RbKZrF6 (P-31c); r2SCAN; mean Bader charge (Rb) 0.93 e; mean Bader charge (K) 0.91 e; mean Bader charge (Zr) 2.86 e; mean Bader charge (F) -0.78 e
Al2TiN3 (P-3m1), double counting: following, bands: pbesol, kelvin: 600; PBEsol+DMFT at 600 K; magnetic ions' share of the states at the poorer edge of the gap by DMFT, taken as 0 if there is no gap or a wide band sets it 0.00 %
La3AlVSe7 (P63); r2SCAN+rVV10; net magnetic moment 0.00 μB/atom
Rb2Hf3OF12 (R-3m); r2SCAN; electrons per atom (filled shells, Rb 4p) 6.0; band centre from the valence band top (filled shells, Rb 4p) -6.76 eV; electrons per atom (filled shells, Hf 5d) 1.4; band centre from the valence band top (filled shells, Hf 5d) -3.24 eV; electrons per atom (filled shells, O 2p) 4.9; band centre from the valence band top (filled shells, O 2p) -0.99 eV
Cu2CoGeSe4 (I-4); r2SCAN; field gradient Vzz (Co) -1.77 ×10²¹ V/m²; field gradient's asymmetry (Co) 0.02; quadrupole coupling size (Co) 18.0 MHz; highest NQR line (Co) 3.86 MHz; field gradient Vzz (Ge) -0.21 ×10²¹ V/m²; field gradient's asymmetry (Ge) 0.20
ScAl3N4(010) [wurtzite (11-20)] on a gadolinium tantalate (001) substrate; r2SCAN+rVV10 with HSE06 band edges (remark: 4f levels left out); valence offset (film less substrate) 0.820 eV; conduction offset (film less substrate) 0.257 eV
Ga3AsTeSe2 (Cm), electrons; r2SCAN + SOC (remark: The undoped crystal's own electrons and holes change the coefficient by 10 μV/K or more up to 10¹⁸ per cm³ at 600 K and up to 10¹⁸ at 900 K, and the second set's often at heavier doping and lower temperature too. Those values hang on the gap, and on giving electrons and holes the same relaxation time. r2SCAN usually makes a gap too narrow. HSE06 gives these bands a gap of 0.85 eV); Seebeck coefficient at 900 K (doping 1e+18 per cm³) -206 μV/K; Seebeck coefficient at 900 K (doping 1e+19 per cm³) -209 μV/K; Seebeck coefficient at 900 K (doping 1e+20 per cm³) -116 μV/K
Cd4MgZnSe5Te (Cm), -1% equibiaxial strain in (001); r2SCAN; lowest optical phonon at the zone centre (negative if imaginary) 33.08 cm⁻¹
CsRb2K(TeO3)2 (P321); r2SCAN; mean electron effective mass 1.20 m_e
TaB (Cmcm); r2SCAN; field gradient Vzz (Ta) 6.15 ×10²¹ V/m²; field gradient's asymmetry (Ta) 0.14; quadrupole coupling size (Ta) 471 MHz; highest NQR line (Ta) 101 MHz; field gradient Vzz (B) -0.36 ×10²¹ V/m²; field gradient's asymmetry (B) 0.66
Cs2CaSn2S4 (C2/m); r2SCAN+rVV10; volume 30.6 Å³/atom
Fe2PaTiO6 (P1); r2SCAN+U shifted to the HSE06 gap; refractive index at 589 nm (at 32° from b) 2.23; refractive index at 589 nm (at 58° from a) 2.29; refractive index at 589 nm (at 49° from a) 2.39
VPt6Al (P4/mmm); r2SCAN; bulk modulus 252 GPa
Eu5Rh2 (C2/c); r2SCAN; mean Bader charge (Eu) 0.85 e; mean Bader charge (Rh) -2.11 e
LiAgPd2F6 (R3); HSE06; computed band gap 3.65 eV
Ba2Ni3Fe8Sb2O22 (C2/m); r2SCAN+U shifted to the HSE06 gap; computed onset above band gap 1.29 eV; onset of direct absorption at 10 per μm 3.56 eV; direct absorption at 589 nm 0.20 per μm; efficiency of an ideal solar cell 0.5 μm thick by direct absorption 7.1 %
Au7Al5 (C2/m); r2SCAN; unscreened plasma energy of free electrons 5.47 eV; least unscreened plasma energy over polarisations 5.25 eV; lowest plasmon 12.66 eV; plasmonic quality −ε1/ε2 at 633 nm 0.41; sunlight absorbed by an opaque piece 30 %; daylight through a 10 nm film 17 %
TaNb14Fe (P4/mmm); r2SCAN + SOC; orbital moments (spins along c, Ta) -0.001 μB; orbital moments (spins along a, Ta) -0.004 μB
amorphous lanthanum titanium tantalum oxide (Ti/(La+Ti+Ta) = 0.32, Ta/(La+Ti+Ta) = 0.28); r2SCAN+rVV10 (remark: a learned potential made the glass); harmonic heat capacity (100 K) 0.164 J/(g K); harmonic heat capacity (150 K) 0.239 J/(g K); harmonic heat capacity (200 K) 0.296 J/(g K); harmonic heat capacity (250 K) 0.338 J/(g K); harmonic heat capacity (300 K) 0.369 J/(g K); harmonic heat capacity (400 K) 0.408 J/(g K)
TlMnScBr6 (P-31c); r2SCAN+U+rVV10; quadrupole coupling size (Br) 96.1 MHz; highest NQR line (Br) 48.4 MHz
Mg4Sb2O9 (P-3c1); r2SCAN + SOC; valence spin splitting 0.00 meV; valence spin splitting coefficient α 0.00 eV Å; conduction spin splitting 0.00 meV; conduction spin splitting coefficient α 0.00 eV Å
Na2ZnSe2 (Ibam); r2SCAN+rVV10; shear modulus 13 GPa; Young's modulus 35 GPa
CuHgZnGaTe4 (I-4), temperature: 900, bands: hse06, carriers: holes, doping: 19; strained cells' levels (r2SCAN, without spin-orbit coupling); holes' deformation potential 2.4 eV
Mg3Mn2HgS6 (P3m1); TASK (remark: not the ground state); net magnetic moment 0.83 μB/atom